Calculated properties

Within r2SCAN+U, chromium trifluoride (space group P2₁/c) is found to have a mean atomic volume of 11.9 Å3/atom.

Ag₂FeF₆ (space group P4₂/mnm) was studied in HSE06, where its computed band gap in one spin channel equals 4.13 eV.

TlSmSiSe₄ (space group P2₁/m) was studied in HSE06 (remark: 4f levels left out), where its computed band-gap energy equals 2.51 eV.

Y₂ZrP₃ (space group P3̄m1) was studied in optB86b-vdW, where its electronic density of states near the Fermi level (within about 0.2 eV) equals 0.290 states/eV per atom.

MgIn3Sn4 (space group P4/mmm) was studied in r²SCAN, where its free-carrier plasma energy without interband screening equals 8.12 eV, its smallest principal value of unscreened ħω_p equals 6.32 eV, its lowest bulk plasmon energy equals 12.19 eV, its LSPR quality factor −ε′/ε″ (λ = 633 nm) equals 1.6, its solar energy absorption of an opaque layer equals 13 % and its luminous transmittance T_lum for a 10 nm thin film equals 12 %.

CuSO3 (space group C2/m) was studied in HSE06, where its largest absolute integrated magnetization in any Cu atomic sphere equals 0.72 μB.

Within vdW-DF-cx, MgAg2SiSe4 (space group I-42m) is found to have a lowest zone-center optical phonon frequency (negative if imaginary) of 18.53 1/cm.

RbTlRhF6 (space group P312) was studied in r2SCAN + spin-orbit coupling, where its Rh orbital moment for magnetization along the c axis equals 0.066 μB, its F orbital moment for magnetization along the c axis equals 0.004 μB, its Rh orbital moment for magnetization along [1 1̄ 0] equals 0.069 μB and its F orbital moment for magnetization along [1 1̄ 0] equals 0.005 μB.

Within r²SCAN, Y₄N₂SeS₂ (space group C2/m) (at 300 K) is found to have a 50% quantile of the κ_L-weighted phonon frequency distribution of 65 1/cm and a 90% quantile of the κ_L-weighted phonon frequency distribution of 158 1/cm.

Within HSE06, a Ca dopant on a Ga site complexed with a Fe dopant on a Ga site in gallium(III) nitride is found to have a net spin moment at charge +1 of 5 μB, a net spin moment at charge 0 of 4 μB and a net spin moment at charge -1 of 5 μB.

Within N12, Sr₂Rh (space group Fm3̄m) is found to have a computed band-gap energy of 0.00 eV.

Within G0W0 with the Wannier-Mott model (from r2SCAN), pyrochlore cadmium pyroantimonate (remark: with the binding by the Wannier-Mott model) is found to have a lowest zero-momentum exciton energy E_X (G0W0/BSE) of 2.59 eV.

conichalcite calcium copper arsenate hydroxide was studied in HSE06, where its largest absolute integrated magnetization in any Cu atomic sphere equals 0.76 μB.

Within GGA-PBEsol, Hf2NbGa2 (space group P4/mbm) is found to have a mean atomic volume of 17.9 Å3/atom.

BaPtAs₂ (space group Cmcm) was studied in r²SCAN, where its mean atomic volume equals 23.5 Å3/atom.

ZrSiPo (space group P4/nmm) was studied in r²SCAN, where its absorption length at 30.4 nm (TDDFT) equals 19.5 nm, its absorption length at 58.4 nm (TDDFT) equals 74.5 nm, its TDDFT reflectance at 30.4 nm equals 0.57 % and its TDDFT reflectance at 58.4 nm equals 4.2 %.